Computed values

With r2SCAN, we obtain for La6Sn3N2 (I4/mmm) (remark: another defect is cheaper) a minimum anti-site pair energy of 4.93 eV.
Calculations on Co5Al6 (Immm) (elements: metals) with PBEsol yield a minimum anti-site pair energy of 2.63 eV.
With r2SCAN, we obtain for Fe2MnAl (I4/mmm) a minimum anti-site pair energy of 0.11 eV.
With r²SCAN+rVV10, we obtain for Y2NiSb2 (I-42d) (elements: metals) (remark: another defect is cheaper) a minimum anti-site pair energy of 6.87 eV.